Calculated properties

Task: estimate the Boltzmann equation in PBEsol result for Bi2Ge3O9 (P63/m) (temperature: 300).
Answer: mean frequency-normalised phonon broadening at 300 K from Boltzmann transport with the PBEsol functional 11.65 %